hexagonal Cu6ZnAl in #187 by r2SCAN => E_hull 1 meV/atom, atomization energy per atom 3.69 eV atom⁻¹, electronic DOS g(EF) 0.29 per eV per atom, unrenormalized Sommerfeld coefficient γ0 5.52 mJ/(mol K²), volumetric mass density 8.21 g/cm3
cubic Cs4NaCa3Br12 in #229 by r²SCAN+rVV10 => E_hull 52 meV/atom, atomization energy per atom 3.47 eV atom⁻¹, electronic DOS g(EF) 0.74 per eV per atom, unrenormalized Sommerfeld coefficient γ0 34.6 mJ/(mol K²), volumetric mass density 3.77 g/cm3
FeTa2S4 in P-3m1 by r²SCAN+rVV10 => E_hull 87 meV/atom, atomization energy per atom 5.88 eV atom⁻¹, electronic DOS g(EF) 0.30 per eV per atom, unrenormalized Sommerfeld coefficient γ0 4.97 mJ/(mol K²), volumetric mass density 7.73 g/cm3, ΔHf (incl. SOC) -1.031 eV atom⁻¹
monoclinic La3PdN in #10 by r²SCAN+rVV10 => E_hull 94 meV/atom, atomization energy per atom 5.28 eV atom⁻¹, electronic DOS g(EF) 0.51 per eV per atom, unrenormalized Sommerfeld coefficient γ0 6.05 mJ/(mol K²), volumetric mass density 7.20 g/cm3
HfAu8Zn2 in C2/m by r2SCAN => E_hull 29 meV/atom, atomization energy per atom 3.60 eV atom⁻¹, electronic DOS g(EF) 0.28 per eV per atom, unrenormalized Sommerfeld coefficient γ0 7.2 mJ/(mol K²), volumetric mass density 16.65 g/cm3, ΔHf (incl. SOC) -0.280 eV atom⁻¹
monoclinic Pd6Au2In in #12 by r2SCAN => E_hull 22 meV/atom, atomization energy per atom 4.02 eV atom⁻¹, electronic DOS g(EF) 0.61 per eV per atom, unrenormalized Sommerfeld coefficient γ0 12.87 mJ/(mol K²), volumetric mass density 13.27 g/cm3, ΔHf (incl. SOC) -0.261 eV atom⁻¹
hexagonal Ti4RhC2Se in #187 by r2SCAN => E_hull 106 meV/atom, atomization energy per atom 6.21 eV atom⁻¹, electronic DOS g(EF) 0.30 per eV per atom, unrenormalized Sommerfeld coefficient γ0 5.60 mJ/(mol K²), volumetric mass density 6.33 g/cm3
cubic MgPtZn4 in #216 by r2SCAN => E_hull 34 meV/atom, atomization energy per atom 2.58 eV atom⁻¹, electronic DOS g(EF) 0.09 per eV per atom, unrenormalized Sommerfeld coefficient γ0 1.26 mJ/(mol K²), volumetric mass density 9.34 g/cm3, ΔHf (incl. SOC) -0.361 eV atom⁻¹
rhombohedral Ba2PdPt3 in #166 by r2SCAN => E_hull 0.0 meV/atom, atomization energy per atom 5.03 eV atom⁻¹, electronic DOS g(EF) 0.30 per eV per atom, unrenormalized Sommerfeld coefficient γ0 4.32 mJ/(mol K²), volumetric mass density 12.55 g/cm3, ΔHf (incl. SOC) -0.784 eV atom⁻¹
triclinic RhIrSe6 in #2 by r2SCAN => E_hull 67 meV/atom, atomization energy per atom 3.77 eV atom⁻¹, electronic DOS g(EF) 0.015 per eV per atom, unrenormalized Sommerfeld coefficient γ0 0.24 mJ/(mol K²), volumetric mass density 7.73 g/cm3, ΔHf (incl. SOC) -0.302 eV atom⁻¹
cubic Cr6GaAl in #200 by r2SCAN => E_hull 106 meV/atom, atomization energy per atom 3.42 eV atom⁻¹, electronic DOS g(EF) 0.38 per eV per atom, unrenormalized Sommerfeld coefficient γ0 7.12 mJ/(mol K²), volumetric mass density 5.88 g/cm3
orthorhombic CaIrZnGa in #38 by r2SCAN => E_hull 47 meV/atom, atomization energy per atom 3.91 eV atom⁻¹, electronic DOS g(EF) 0.37 per eV per atom, unrenormalized Sommerfeld coefficient γ0 3.48 mJ/(mol K²), volumetric mass density 7.99 g/cm3, ΔHf (incl. SOC) -0.516 eV atom⁻¹